At the r2SCAN meta-GGA level, CaZn6Ga6 (Immm) shows a Fermi-level density of states of 0.25 per eV per atom.